First-principles data

germanium-III was studied in Tersoff (force field), where its unit-cell volume equals 261.4 Å³ and its number of atoms in the cell equals 12. Within HSE, Hg2Ta2O7 (space group Imma) is found to have a unit-cell volume (Z = 4) of 574.6 Å³ and a volume per atom of 13.06 Å³. Rh2GeS5 (space group P-6m2) was studied in r2SCAN+rVV10, where its unit-cell volume equals 139.9 Å³ and its number of atoms in the cell equals 8. Cd2MgF6 (space group P-3m1) was studied in LDA, where its unit-cell volume (Z = 1) equals 104.5 Å³ and its volume per atom equals 11.62 Å³. Within r2SCAN+rVV10, C16H12CdN10S2 (space group P-1) is found to have a unit-cell volume (41 atoms) of 466.6 Å³. Within r²SCAN, VMnCoPt (space group Pmmm) (remark: doubtful) is found to have a unit-cell volume (Z = 1) of 53.44 Å³ and a volume per atom of 13.36 Å³. Within r²SCAN, NaCdAs (space group P6_3mc) is found to have a unit-cell volume of 132.8 Å³, a number of formula units Z of 2 and a volume per atom of 22.13 Å³. Within LAK, Na2TlPO4 (space group I-42m) is found to have a unit-cell volume of 232.7 Å³, a number of formula units Z of 2 and a volume per atom of 14.54 Å³. Within rev-vdW-DF2, Na4H3F (space group Pm-3m) is found to have a unit-cell volume of 105.4 Å³, a number of atoms in the cell of 8 and a volume per atom of 13.17 Å³. Sr3Al2N4 (space group Pnna) was studied in r²SCAN, where its unit-cell volume (Z = 4) equals 564.1 Å³. GeSn2N4 (space group Pm) was studied in SevenNet-0 (machine-learned potential), where its unit-cell volume (Z = 2) equals 220.1 Å³. Hg3ZnSe2Te2 (space group R3m) was studied in Stillinger-Weber (force field), where its unit-cell volume (hexagonal axes) equals 708.4 Å³ and its number of formula units Z equals 3. Within PET-OMat-S+D3(BJ) (machine-learned potential), ordered HfNCl0.5Br0.5 (space group R3m) is found to have a unit-cell volume (hexagonal axes, 18 atoms) of 315.4 Å³. MgTiCu2Ga2 (space group P-3m1) was studied in r²SCAN, where its unit-cell volume equals 90.65 Å³ and its number of formula units Z equals 1. Ag3Ni3Sn2 (space group R3m) was studied in PET-OMat-S (machine-learned potential), where its unit-cell volume (hexagonal axes) equals 386.5 Å³ and its number of atoms in the cell equals 24. Within GGA-PBE, cubic perovskite SrNbO3 (space group Pm-3m) is found to have a unit-cell volume of 67.07 Å³ and a number of atoms in the cell of 5.